Sr2ZrTaO6 (space group P4/mmm) / AM05 / unit cell volume (10 atoms) 135.9 Å³
Cu2HgSiSeS2Te (space group #8) / PET-OMAD-S (machine-learned potential) / unit cell volume 345.2 Å³ / number of atoms in the cell 16
LiNi2TeO6 (space group P1) / r2SCAN / unit cell volume (Z = 1) 100.3 Å³
In2GaAlAs2P2 (space group Pmm2) / PBE / unit cell volume 199.4 Å³ / number of formula units Z 1
BaMn3O4 (space group #11) / r²SCAN+U / unit cell volume (Z = 2) 241.1 Å³
Be2BO3H (space group #167) / r2SCAN / unit cell volume (hexagonal axes) 400.6 Å³ / number of atoms in the cell 42
SrIr2Ga3 (space group P6/mmm) / r2SCAN / unit cell volume (6 atoms) 110.1 Å³ / volume per atom 18.35 Å³
Hf3WGe3Si5 (space group #3) / r2SCAN / unit cell volume 190.1 Å³ / number of formula units Z 1